Li4PbTiO6 (C2) by r2SCAN meta-GGA -> hole mass (at 5° from c) 1.8 m_e, hole mass (along b) 2.0 m_e, hole mass (at 5° from the normal to the bc plane) 2.9 m_e
LiHSe (Cc, monoclinic), -0.8% uniaxial strain along [001] by HSE06 hybrid DFT -> theoretical band gap 3.82 eV
CuMgInTe3 (Cm, monoclinic), fluorine substituting for tellurium (FTe), site 2a at 0.84 0 0.6, in the growth that favours it most by r2SCAN+rVV10 with HSE06 band edges -> formation energy with Fermi level at valence band top (charge +1) 1.41 eV, formation energy with Fermi level at valence band top (charge 0) 1.98 eV, formation energy with Fermi level at valence band top (charge -1) 2.70 eV
ordered Cu2Sn0.75Ge0.25S3 (P1, triclinic) by B3LYP -> theoretical band gap 1.02 eV
PrSiBO5 (P31) by HSE06 hybrid DFT (remark: 4f levels left out) -> theoretical band gap 7.19 eV
chalcopyrite ZnGeAs2, germanium-on-zinc antisite defect (GeZn) by r2SCAN with HSE06 band edges -> emission width at 300 K (hole capture at charge +1) 0.24 eV
AlSiS3 (R-3, rhombohedral), temperature: 300 by Boltzmann equation in r2SCAN+rVV10 -> mean lattice thermal conductivity in r2SCAN with dispersion forces at 300 K 13.4 W/(m K), lattice thermal conductivity in its worst direction at 300 K by the Boltzmann equation in r2SCAN 2.69 W/(m K), ratio of the best direction's lattice thermal conductivity to the worst's at 300 K by the Boltzmann equation in r2SCAN 6.95, mean width of the phonons, as a share of their frequency, at 300 K by the Boltzmann equation in r2SCAN 1.11 %, share of the lattice thermal conductivity that is tunnelling between modes at 300 K by the Boltzmann equation in r2SCAN 1.83 %
Sr2Bi2O7 (Imma, orthorhombic), chromium substituting for bismuth (CrBi), site 4b at 0 0 0.5 by HSE06 hybrid DFT (remark: further charges may be stable) -> transition level above valence band (+1/0) 0.84 eV, transition level below conduction band (+1/0) 0.83 eV
Mg2ZnF6 (P-3m1, trigonal) by HSE06 hybrid DFT -> theoretical least direct gap 8.00 eV, theoretical band gap with spin-orbit coupling 7.95 eV
4H-SiC/amorphous La0.7Sc0.3O1.5 interface by dielectric-dependent PBE0 (remark: a learned potential made the glass) -> theoretical insulator gap 5.173 eV
C7H7NS4W (P-1, triclinic) by r2SCAN+rVV10 -> distance to the next valence band 0.06 eV
Mg3CrTa3N8 (R-3m) by r2SCAN meta-GGA -> energy above hull 83 meV/atom, cohesive energy 5.88 eV/atom, density 7.97 g/cm³, formation energy with spin-orbit coupling -1.163 eV/atom
ZrTi2In (P4/mmm) by r2SCAN meta-GGA -> magnon bandwidth 218 meV, fastest magnon speed 54 km/s
SrYNpO6 (P-31c, trigonal) by r2SCAN meta-GGA -> field gradient Vzz (Sr) 1.73 ×10²¹ V/m², field gradient's asymmetry (Sr) 0.00, quadrupole coupling size (Sr) 12.8 MHz, highest NQR line (Sr) 2.13 MHz, field gradient Vzz (Y) 8.47 ×10²¹ V/m², field gradient's asymmetry (Y) 0.00
GdAsTe (Pnma, orthorhombic) by HSE06 hybrid DFT -> theoretical band gap 0.52 eV
VS2 (R-3m), -0.8% biaxial strain in the (0001) plane by r2SCAN+D3(BJ) -> volume 17.0 Å³/atom
W2Ni3Si (P63/mmc) by r2SCAN + spin-orbit coupling -> orbital moments (spins along c, Ni) 0.033 μB, orbital moments (spins along a, W) -0.015 μB, orbital moments (spins along a, Ni) 0.022 μB
HfMnGe (P4/nmm) by r2SCAN meta-GGA -> sizes of spin moments (with spin-orbit coupling, Mn) 3.39 μB, net spin moment (with spin-orbit coupling) 3.21 μB per formula unit
kesterite AgCuZnSnSe4, zinc vacancy (VZn), in the growth that favours it most by r2SCAN+rVV10 with HSE06 band edges (remark: further charges may be stable) -> formation energy with Fermi level in mid gap 1.06 eV
Y2FePdC (P4/mmm, tetragonal) by r2SCAN meta-GGA -> shear modulus 53.9 GPa, Young's modulus 139 GPa, Poisson ratio 0.28, density 6.44 g/cm³, hydrostatic bulk modulus 107 GPa, universal anisotropy index 1.2
Sr2Pd4AuBi3 (P-4m2, tetragonal) by r2SCAN+rVV10 -> permittivity at 633 nm (ε1) -3.4, permittivity at 633 nm (ε2) 14
Tl3Mn2ZrSe6 (C2/m, monoclinic) by r2SCAN+rVV10 -> energy of formation -0.89 eV/atom
TiWS2Te2 (P-6m2, hexagonal), +2% uniaxial strain along [11-20], other dimensions held by DFT-LDA -> net moment 0.03 μB/atom
Ir2Ga (Pbam, orthorhombic) by r2SCAN meta-GGA -> bulk modulus 284 GPa